| Crystal | Symmetry | Method | Constant-pressure heat capacity at room temperature from a machine-learning potential [J/(mol K)] |
|---|---|---|---|
| Ti3W2Ga3H (titanium tungsten gallium hydride) | P6_3/mcm, no. 193 | a learned potential, quasi-harmonic to first order, at constant pressure, on a structure that the potential relaxed and DFT didn't | 206.1 |
| Cs3NaPb8O18 (cesium sodium lead oxide) | R-3m, no. 166 | a learned potential, quasi-harmonic to first order, at constant pressure, on a structure that the potential relaxed and DFT didn't | 630 |
| YCuAl | P-62m | a learned potential, quasi-harmonic to first order, at constant pressure, on a structure that the potential relaxed and DFT didn't | 71.7 |
| Ho2CrO6 | C2/c | a learned potential, quasi-harmonic to first order, at constant pressure, on a structure that the potential relaxed and DFT didn't | 175.5 |
| In5NaS3Se5 | R3m, no. 160 | a learned potential, quasi-harmonic to first order, at constant pressure, on a structure that the potential relaxed and DFT didn't | 332 |
| La3HfSb5 (lanthanum hafnium antimonide) | P6_3/mcm, no. 193 | a learned potential, quasi-harmonic to first order, at constant pressure, on a structure that the potential relaxed and DFT didn't | 222.3 |
| AgC2LaO6 | R3, no. 146 | PET-MAD, quasi-harmonic to first order, at constant pressure (on a structure that the potential relaxed and DFT didn't) | 172 |
| Ca3Zn4Ga7 intermetallic | Immm, no. 71 | a learned potential, quasi-harmonic to first order, at constant pressure, on a structure that the potential relaxed and DFT didn't | 349 |
| BaZn2Ge2O7 | Cmcm | a learned potential, quasi-harmonic to first order, at constant pressure, on a structure that the potential relaxed and DFT didn't | 227 |
| Mg2Ir5ZnB2 (magnesium iridium zinc boride) | P4/mbm, no. 127 | a learned potential, quasi-harmonic to first order, at constant pressure, on a structure that the potential relaxed and DFT didn't | 220 |
| NiGa5 intermetallic | I4/mcm, no. 140 | a learned potential, quasi-harmonic to first order, at constant pressure, on a structure that the potential relaxed and DFT didn't | 147.6 |
| Mg2Pd5Hg2Cd | P4/mmm | a learned potential, quasi-harmonic to first order, at constant pressure, on a structure that the potential relaxed and DFT didn't | 245 |
| AlIrTa2O8 (aluminum iridium tantalum oxide) | Imm2, no. 44 | a learned potential, quasi-harmonic to first order, at constant pressure, on a structure that the potential relaxed and DFT didn't | 215 |
| LaCrF6 (lanthanum chromium fluoride) | R-3, no. 148 | a learned potential, quasi-harmonic to first order, at constant pressure, on a structure that the potential relaxed and DFT didn't | 170.4 |
| B2BeC2 | Pbcm, no. 57 | a learned potential, quasi-harmonic to first order, at constant pressure, on a structure that the potential relaxed and DFT didn't | 56.5 |
| Th2IrGe2 | C2/m | PET-MAD, quasi-harmonic to first order, at constant pressure (on a structure that the potential relaxed and DFT didn't) | 122.5 |